{"formula": "wurtzite LiBr", "xc": "GGA-PBE", "conventional cell volume (4 atoms) [Å³]": 102.6, "volume per atom [Å³]": 25.66}